formula; space group; system; functional; remark; formation energy of a close antisite pair [eV]
SrZn5; P6/mmm; Sr_Zn + Zn_Sr antisite pair, charge: 0; DFT (r2SCAN); ends as another defect, in which an exchanged atom lies far from the site that it was given; 2.87